r²SCAN+rVV10 with HSE06 band edges predicts that P63/mmc Zr(10-10) on P63mc BeO(10-10) (remark: this method failed a lab check: a barrier's change between two metals on one substrate) has an electron barrier of 4.16 eV and a hole barrier of 5.43 eV.

r²SCAN+rVV10 with HSE06 band edges predicts that the fcc Au(111)/orthorhombic AlGaN2(010) [wurtzite (10-10)] contact (remark: this method failed a lab check: a barrier's change between two metals on one substrate) has an electron barrier of 2.28 eV and a hole barrier of 2.11 eV.

r²SCAN+rVV10 with HSE06 band edges gives monolayer ZrNCl on graphite (remark: this method failed a lab check: a barrier's change between two contacts, against spectra) an electron barrier of 0.259 eV and a hole barrier of 2.622 eV.

Experimentally, Rh on SrTiO3 has a Schottky barrier for electrons of 0.1 eV (n-type, in hydrogen atmosphere). r²SCAN+rVV10 with HSE06 band edges gives the fcc Rh(100)/cubic SrTiO3(100) contact (remark: this method failed a lab check: a barrier's change between two metals on one substrate) an electron barrier of 0.597 eV and a hole barrier of 2.74 eV.

r²SCAN with hybrid band edges predicts that the a-LuNbO4/4H-SiC interface (remark: a learned potential made the glass; this method failed a lab check: barrier for electrons) has an electron barrier of -0.148 eV.

r²SCAN with HSE06 band edges predicts that NiSi2 on top of GaN(000-1) (remark: this method failed its lab check) has an electron barrier of -0.09 eV and a hole barrier of 3.24 eV.

r²SCAN with HSE06 band edges gives HfSi on top of BP(001) (remark: this method failed a lab check: a barrier's change between two contacts on one III–V crystal; this method failed a lab check: a barrier's change between two nitrides or other such compounds on Si or Ge) an electron barrier of 0.961 eV and a hole barrier of 0.986 eV.

r²SCAN+rVV10 with HSE06 band edges gives Cu(001) on a TiO2-terminated BaTiO3(001) (cubic perovskite type) substrate an electron barrier of 0.00 eV.

r²SCAN+rVV10 with HSE06 band edges gives the fcc Cu(100)/stannite Ag2ZnSnS4(001) contact (remark: this method failed a lab check: a barrier's change between two metals on one substrate) an electron barrier of 0.349 eV and a hole barrier of 0.976 eV.

r²SCAN+rVV10 with HSE06 band edges gives the B2 HoRh(110)/L-Mg2NF(101) contact (remark: this method failed a lab check: a barrier's change between two metals on one substrate; 4f levels left out) an electron barrier of 1.76 eV and a hole barrier of 1.91 eV.

r²SCAN with HSE06 band edges predicts that TiSi2 on Ge(111) has an electron barrier of 0.61 eV and a hole barrier of 0.04 eV.

r²SCAN with HSE06 band edges predicts that NbMnGe on top of GaN(0001) (remark: this method failed its lab check) has an electron barrier of 0.99 eV and a hole barrier of 2.16 eV.

r²SCAN with HSE06 band edges gives TiH2 on AlN(0001) (remark: this method failed its lab check) an electron barrier of 2.13 eV and a hole barrier of 3.47 eV.

r²SCAN+rVV10 with HSE06 band edges gives the orthorhombic PtGe2(101)/rock-salt MgO(100) contact, fit 2 (remark: this method failed a lab check: a barrier's change between two metals on one substrate) an electron barrier of 3.69 eV and a hole barrier of 3.00 eV.

r²SCAN+rVV10 with HSE06 band edges gives Cmcm Pd3S(001) on P63/mmc BN(0001) (remark: this method failed a lab check: a barrier's change between two metals on one substrate) an electron barrier of 2.65 eV and a hole barrier of 2.87 eV.

r²SCAN with HSE06 band edges predicts that NbB on top of GaAs(100) (remark: this method failed its lab check) has an electron barrier of 0.70 eV and a hole barrier of 0.53 eV.